compound & symmetry & theory & result \\
\hline
tetragonal Fe$_6$CoNi & P4/mmm & PBEsol & unit-cell volume (Z = 1) 88.13 Å³; volume per atom 11.02 Å³ \\
antifluorite Li$_2$Te & - & PBEsol & cell volume (Z = 4) 268.1 Å³ \\